First-principles data

| Crystal | Space group | Case | Theory | Remark | Result |
|---|---|---|---|---|---|
| cubic ordered Cs0.5K0.5Br | Fm-3m | in the unit cell of RbKBr2 | HSE06 | - | theoretical Eg^dir 5.612 eV |
| triclinic C4H10Sb | P-1 | - | r2SCAN+rVV10 shifted to the HSE06 gap | - | theoretical absorption onset relative to the band gap 0.00 eV; photon energy hν at the 10 per micron onset of direct absorption 1.90 eV; ideal solar cell efficiency for a 0.5 μm thick absorber with direct absorption only 25.4 % |
| orthorhombic Ag2CdTiS4(2 3 0) slab | Pmn21 | - | r2SCAN+rVV10 | - | surface energy 0.4 J/m^2 |
| AgBi2O4 | P4/ncc | - | r2SCAN | - | formation energy from the elements -1.0 eV/atom |
| tetragonal potassium tetrachloroplatinate (001) covered by cubic xenon (100) | - | - | r2SCAN+rVV10 | - | interface separation energy 0.114 J/m^2; d_min (film–substrate) 3.60 Å; interface dipole (ID) 0.261 eV |
| cubic copper(I) chloride (110)/monoclinic yttrium orthosilicate (20-1) heterostructure | - | - | r2SCAN+rVV10 with HSE06 band edges | - | valence band offset ΔEv (positive if lower in Y2SiO5) 2.41 eV; conduction band offset ΔEc (positive if lower in Y2SiO5) -1.79 eV |
| hexagonal potassium arsenide (0001)/orthorhombic dicalcium silicide (100) heterostructure | - | - | r2SCAN+rVV10 with HSE06 band edges | - | valence band offset ΔEv (positive if lower in Ca2Si) -1.14 eV; conduction band offset ΔEc (positive if lower in Ca2Si) -1.09 eV |
| tetragonal barium titanate (110) covered by zircon-type NbBO4 (100) | - | - | r2SCAN+rVV10 | - | interface separation energy 2.00 J/m^2; d_min (film–substrate) 1.95 Å; interface dipole (ID) 1.80 eV |
| Hf2Ni2InBi | I-42d | - | r2SCAN | - | V/N 19 Å³/atom |
| trigonal ordered MoSe1.5S0.5 | P3m1 | Re replacing Mo, 1b site (1/3, 2/3, 0.49) | r2SCAN+rVV10 with HSE06 band edges | further charges may be stable | N_unpaired (q = +1) 0.00; N_unpaired (q = 0) 1 |
| MnPdGe | Pnma | - | r2SCAN | - | formation energy from the elements -0.4 eV/atom |
| monoclinic tristrontium tungstate | C2/m | electrons | r2SCAN + SOC | - | peak relaxation-time-normalized power factor at 300 K 13 ×10¹⁰ W/(m K² s); peak relaxation-time-normalized power factor at 600 K 30 ×10¹⁰ W/(m K² s); peak relaxation-time-normalized power factor at 900 K 38 ×10¹⁰ W/(m K² s) |
| amorphous Si69Ta22Al9 oxynitride with 19% N | - | - | a learned potential | - | density 3.644 g/cc; number density n 69.533 atoms/nm³; mean coordination of the cations 4.224 |
| cubic Mo3Mg | Pm-3n | - | PBEsol | - | Hill-averaged Poisson ratio 0.312; aggregate compressional wave velocity VP 6.182 km s⁻¹; transverse acoustic velocity vT in polycrystalline form 3.231 km s⁻¹; θD^el 431.6 K |
| cubic Mn2RuSi | F-43m | neutral vacant Si site, silicon chemical potential at its upper limit | r2SCAN | - | formation energy 2.5 eV |
| SrPtAl4 | Cmcm | - | r2SCAN | - | average Bader charge of Sr 1.25 e; average Bader charge of Pt -4.18 e; average Bader charge of Al 0.73 e |